Calculated properties

ThCl₂ (No. 164) was studied in r2SCAN+rVV10, where its minimum plasma frequency over polarization directions equals 0.33 eV, its flat-surface solar absorptance equals 50 %, its plasmonic quality factor −ε_1/ε_2 at 633 nm equals 1.11 and its R at 633 nm equals 61 %.
Within r²SCAN, TaPbS₂ (No. 187) (wavelength: 633, thickness: 10) is found to have a minimum plasma frequency over polarization directions of 2.65 eV, a R at 633 nm of 41 %, a plasmonic quality factor −ε_1/ε_2 at 633 nm of 0.00, a L* value of 69, an a* (+ red, − green) of 2 and a CIELAB yellow-blue coordinate b* of 1.
Hg₂Ca₃ (No. 127) was studied in r²SCAN, where its minimum plasma frequency over polarization directions equals 3.90 eV, its flat-surface solar absorptance equals 26 %, its plasmonic quality factor −ε_1/ε_2 at 300 nm equals 0.00, its R at 300 nm equals 14 %, its visible light transmittance of a film 10 nm thick equals 46 % and its difference in %R between polarizations (λ = 300 nm) equals 3 points.
Within r2SCAN+D4, Zr2Se3 (Immm) is found to have a minimum plasma frequency over polarization directions of 2.62 eV, a plasmonic quality factor −ε_1/ε_2 at 633 nm of 0.00, a R at 633 nm of 21 % and a flat-surface solar absorptance of 53 %.
Within r²SCAN, NbPdZn2 (Fm-3m) (wavelength: 633, thickness: 10) is found to have a minimum plasma frequency over polarization directions of 3.53 eV, a R at 633 nm of 53 %, a plasmonic quality factor −ε_1/ε_2 at 633 nm of 0.00, a L* value of 78, an a* (+ red, − green) of -3 and a CIELAB yellow-blue coordinate b* of 10.
Within r2SCAN+rVV10, PdCa₂H₅ (No. 71) (wavelength: 633, thickness: 10) is found to have a minimum plasma frequency over polarization directions of 0.38 eV, a transparency bandwidth above the lowest plasmon energy of 0.36 eV, a R at 633 nm of 43 %, a plasmonic quality factor −ε_1/ε_2 at 633 nm of 0.00, a L* value of 71 and an a* (+ red, − green) of -5.
Within PBEsol, HgTh₃C (No. 221) (wavelength: 450, thickness: 10) is found to have a minimum plasma frequency over polarization directions of 4.74 eV, a R at 450 nm of 64 %, a plasmonic quality factor −ε_1/ε_2 at 450 nm of 0.79, a L* value of 85, an a* (+ red, − green) of -1 and a CIELAB yellow-blue coordinate b* of 2.
Within PBEsol, Ba2PtCu (P63/mmc) (wavelength: 633, thickness: 10) is found to have a minimum plasma frequency over polarization directions of 3.04 eV, a R at 633 nm of 39 %, a plasmonic quality factor −ε_1/ε_2 at 633 nm of 0.00, a L* value of 69, an a* (+ red, − green) of 5 and a CIELAB yellow-blue coordinate b* of -3.